orthorhombic potassium tetraselenotungstate (K2WSe4) (No. 62), element: K | a learned potential, harmonic, on a structure that the potential relaxed and DFT didn't | ratio of the lowest phonon gap's upper edge to its lower (1 if there is no gap) by a learned potential: 1.1 | zero-point energy by a learned potential: 23.2 meV per atom | vibrational entropy at 298 K by a learned potential: 315.0 J/(mol K) | mean frequency of K's vibrations by a learned potential: 93 cm⁻¹ | root-mean-square displacement of K along one axis at 298 K by a learned potential: 0.190 Å
LiAuBi (F-43m) | PET-MAD, harmonic (on a structure that the potential relaxed and DFT didn't) | ratio of the lowest phonon gap's upper edge to its lower (1 if there is no gap) by a learned potential: 2.08 | zero-point energy by a learned potential: 25.8 meV per atom | vibrational entropy at 298 K by a learned potential: 125.7 J/(mol K) | harmonic heat capacity at 298 K by a learned potential: 71.1 J/(mol K)